compound & space group & method & electronic contribution to the dielectric constant from r2SCAN & experiment \\
\hline
CaAl2O4 & P6322 & DFT (r2SCAN) & 2.78 & - \\
Ge$_{2}$As$_{2}$Se$_{5}$ & P-3m1, no. 164 & DFT (r2SCAN) & 36.53 & - \\
Ca$_{3}$Ti$_{2}$O$_{7}$ & Pbcn, no. 60 & DFT (r2SCAN) & 4.79 & - \\
YSb$_{3}$S$_{6}$ & P2$_{1}$/m, no. 11 & DFT (r2SCAN) & 8.99 & - \\
In$_{2}$GeSe & I-42d, no. 122 & DFT (r2SCAN) & 12.81 & - \\
SrO & I-43d & DFT (r2SCAN) & 3.33 & SrO (rock-salt, Fm-3m): electronic permittivity = 3.45 \\
MgBe$_{3}$O$_{4}$ & Pmn2$_{1}$, no. 31 & DFT (r2SCAN) & 2.91 & - \\
Ga2GeO5 & P-1 & DFT (r2SCAN) & 3.68 & - \\
Cs$_{2}$Mg$_{2}$Be$_{3}$F$_{12}$ & P2$_{1}$3, no. 198 & DFT (r2SCAN) & 2.05 & - \\
K2Se3 & Aea2 & DFT (r2SCAN) & 5.34 & - \\